{"compound": "CaYAsSe", "space_group": "R3m", "system": "600 K", "method": "r2SCAN+rVV10", "cubic force at classical thermal amplitudes (% of harmonic)": 24, "four-phonon percentage of the total scattering rate of heat-carrying phonons": 16, "coherence contribution to lattice thermal conductivity in percent": 3}
{"compound": "Ba3Sr3Ag2In", "space_group": "P-62m", "method": "r²SCAN", "formation energy per atom [eV per atom]": -0.24}
{"compound": "Hf₃Nb₂Ga₃ (101̄0) surface", "space_group": "P6₃/mcm", "system": "top layer Ga, then Nb", "method": "r²SCAN", "Δz of surface Ga (positive away from the slab center) [Å]": 0.05}
{"compound": "Bi₂ScInO₆", "space_group": "R3", "method": "r²SCAN", "shear modulus [GPa]": 36.6, "Young's modulus of elasticity [GPa]": 96.2, "Poisson's ratio ν": 0.32, "volumetric mass density [g/cm³]": 7.91, "bulk modulus (K) [GPa]": 82.5, "elastic anisotropy (universal index)": 1.8}
{"compound": "SrLaMgRuO₆", "space_group": "Pc", "system": "600 K", "method": "r²SCAN", "cubic force at classical thermal amplitudes (% of harmonic)": 20, "four-phonon percentage of the total scattering rate of heat-carrying phonons": 14, "coherence contribution to lattice thermal conductivity in percent": 32}
{"compound": "Cs₂NaCrO₄", "space_group": "P2₁", "method": "r2SCAN+U", "mean net atomic charge of Cs from Bader analysis [e]": 0.85, "mean net atomic charge of Na from Bader analysis [e]": 0.88, "mean net atomic charge of Cr from Bader analysis [e]": 2.05, "mean net atomic charge of O from Bader analysis [e]": -1.16}
{"compound": "SrAg₂P₂", "space_group": "I4/mmm", "method": "r²SCAN", "electric field gradient Vzz at P [×10²¹ V/m²]": 9.95, "P-site field-gradient asymmetry parameter": 0.00}
{"compound": "NdTm₃S₆", "space_group": "P2₁/m", "method": "r²SCAN", "bulk modulus B [GPa]": 81}
{"compound": "Ag₃Al₄", "space_group": "Imm2", "method": "r²SCAN", "formation energy per atom [eV per atom]": 0.01}
{"compound": "BeGeAsP", "space_group": "Cc", "system": "hole-type charge carriers", "method": "HSE06 + spin-orbit coupling", "maximum PF/τ at 300 K [×10¹⁰ W/(m K² s)]": 9.1, "maximum PF/τ at 600 K [×10¹⁰ W/(m K² s)]": 32, "maximum PF/τ at 900 K [×10¹⁰ W/(m K² s)]": 62}
{"compound": "Sr2NiZn2", "space_group": "C2/m", "method": "r²SCAN", "450 nm reflectance [%]": 61, "550 nm reflectance [%]": 60, "633 nm reflectance [%]": 60, "650 nm reflectance [%]": 60}
{"compound": "Cu₂ZnO₄", "space_group": "I4₁/amd", "method": "r²SCAN", "electron effective mass [m_0]": 2.00}
{"compound": "LiBaAs", "space_group": "P-6m2", "method": "HSE06 + spin-orbit coupling", "intrinsic Seebeck coefficient along the a axis at 900 K [μV K⁻¹]": -120, "Seebeck coefficient Sc of the undoped material at 900 K [μV K⁻¹]": -70}
{"compound": "MnGe₂", "space_group": "Pmmm", "method": "r²SCAN", "volumetric mass density [g/cm³]": 6.72, "decomposition energy (negative if stable) [meV/atom]": 112, "atomisation energy per atom [eV per atom]": 3.65, "density of states at the Fermi energy [per eV per atom]": 0.23}
{"compound": "Y₂SiS", "space_group": "I4₁/amd", "method": "HSE06", "calculated band gap [eV]": 0.00}
{"compound": "Ga₂V₂O₇ (010) surface", "space_group": "C2/m", "system": "film 12.8 angstroms in thickness", "method": "HSE06", "calculated band gap [eV]": 1.90}
{"compound": "Li₂Mn₃CrO₈", "space_group": "C2/m", "method": "r2SCAN+U", "formation energy per atom [eV per atom]": -2.15}
{"compound": "KYSeS", "space_group": "R3m", "method": "HSE06", "calculated band gap [eV]": 2.91}
{"compound": "CsBF4", "space_group": "Pnma", "system": "electrons", "method": "HSE06 + spin-orbit coupling", "maximum PF/τ at 300 K [×10¹⁰ W/(m K² s)]": 3.1, "maximum PF/τ at 600 K [×10¹⁰ W/(m K² s)]": 8.6, "maximum PF/τ at 900 K [×10¹⁰ W/(m K² s)]": 16}
{"compound": "Ba₂AgCuS₂F₂", "space_group": "P4̄m2", "method": "r²SCAN", "distance to the convex hull [meV/atom]": 32, "atomisation energy per atom [eV per atom]": 4.56, "volumetric mass density [g/cm³]": 5.65}
{"compound": "CrTiV₂O₆", "space_group": "R3", "method": "r2SCAN + spin-orbit coupling", "local orbital moment on Cr for spin quantisation along the c axis [μB]": -0.024, "Cr orbital moment for magnetization along the a axis [μB]": -0.024}
{"compound": "Pb₃Pt₂Sn₃O₁₆", "space_group": "P2", "method": "HSEsol", "calculated band gap [eV]": 1.49}
{"compound": "Y5P4Se", "space_group": "C2/m", "method": "r²SCAN", "CIE 1976 lightness": 64, "CIELAB a* (+ red, − green)": -1, "b*": -2, "colour coordinate C* (CIELAB)": 2}
{"compound": "Mg₂ZnSeS₂", "space_group": "Cmc2₁", "system": "fluorine-on-selenium substitution (F_{Se}), at the chemical potential limit most favorable to the defect", "method": "r2SCAN with HSE06 band edges", "formation energy in the +1 charge state with the Fermi level at the valence band maximum [eV]": -0.84, "formation energy in the 0 charge state with the Fermi level at the valence band maximum [eV]": 1.87, "formation energy in the -1 charge state with the Fermi level at the valence band maximum [eV]": 4.88}